First-principles data

Calculations on RbPdO6Br [P312] with PBEsol+DMFT yield a largest long-lived d-shell local moment in the paramagnetic state of 0.000 μ_B and a largest instantaneous d-electron local moment of 1.123 μ_B.